Calculated properties

Formula & Space group & Functional & Result \\
\hline
Fe$_{2}$CrO$_{4}$ (chromium ferrite) & P4$_{1}$ & hybrid DFT (HSE06) & sizes of the largest moments within atomic spheres (Fe) 3.79 μB; sizes of the largest moments within atomic spheres (Cr) 2.40 μB \\
SrAlOsO6 & P312 & hybrid DFT (HSE06) & sizes of the largest moments within atomic spheres (Os) 0.43 μB \\
Ca$_{3}$Mn$_{2}$Ge$_{3}$O$_{12}$ garnet & I4$_{1}$/a & hybrid DFT (HSE06) & sizes of the largest moments within atomic spheres (Mn) 3.37 μB \\
AgAs$_{2}$O$_{6}$ & C2/c & hybrid DFT (HSE06) & sizes of the largest moments within atomic spheres (Ag) 0.55 μB \\
Li2Cr2(HPO4)3(PO4) & P1 & hybrid DFT (HSE06) & sizes of the largest moments within atomic spheres (Cr) 2.28 μB \\
NiCu$_{4}$Se$_{4}$ & I-42m & hybrid DFT (HSE06) & sizes of the largest moments within atomic spheres (Ni) 1.29 μB \\
PtAcGeO$_{6}$ & P312 & hybrid DFT (HSE06) & sizes of the largest moments within atomic spheres (Pt) 0.35 μB; sizes of the largest moments within atomic spheres (O) 0.19 μB \\
RaPa2S5 & I4/mcm & hybrid DFT (HSE06) & sizes of the largest moments within atomic spheres (Pa) 0.83 μB \\
Pb$_{5}$AgCl$_{12}$ & C2/m & hybrid DFT (HSE06) & sizes of the largest moments within atomic spheres (Ag) 0.41 μB; sizes of the largest moments within atomic spheres (Cl) 0.12 μB \\
Sr2FeTaO6 & P21/c & hybrid DFT (HSE06) & sizes of the largest moments within atomic spheres (Fe) 4.07 μB \\
PdMnRbCl$_{6}$ & Cm & hybrid DFT (HSE06) & sizes of the largest moments within atomic spheres (Mn) 4.35 μB; sizes of the largest moments within atomic spheres (Pd) 0.45 μB \\
VCr$_{2}$O$_{6}$ & P4$_{2}$/mnm & hybrid DFT (HSE06) & sizes of the largest moments within atomic spheres (Cr) 2.11 μB; sizes of the largest moments within atomic spheres (V) 0.34 μB \\
CrCdLi$_{2}$Cl$_{6}$ & P1 & hybrid DFT (HSE06) & sizes of the largest moments within atomic spheres (Cr) 3.47 μB \\
Tl3AgMn2Cl8 & P-3m1 & hybrid DFT (HSE06) & sizes of the largest moments within atomic spheres (Mn) 4.28 μB \\